Simulation summary

At the r2SCAN meta-GGA level, RhPt3Sb4 (P2/m) shows a volume of 20 Å³/atom.

At the r2SCAN+rVV10 level, NaAuBr4·2H2O (Pnma) shows an electron mass (along a) of 0.44 m_e, an electron mass (along c) of 0.58 m_e and an electron mass (along b) of 18 m_e.

At the r2SCAN meta-GGA level, Sc3As2Te (I4/mmm) shows a phonon energy below which half of the resistivity at 77 K lies of 17 meV.

According to r2SCAN+U and HSE06, Cr3W(PO4)6 (P1) (remark: signs depend on the cell's orientation) has a piezoelectric stress coefficient (e11) of 0.56 C/m², a piezoelectric stress coefficient (e12) of -0.16 C/m², a piezoelectric stress coefficient (e13) of -0.16 C/m², a piezoelectric stress coefficient (e14) of -0.44 C/m², a piezoelectric stress coefficient (e15) of -0.29 C/m² and a piezoelectric stress coefficient (e16) of 0.04 C/m².